Simulation summary

- Li$_3$SbO$_3$ in R$\bar{3}$: r2SCAN meta-GGA unit cell volume (hexagonal axes, Z = 6) 543.5 Å³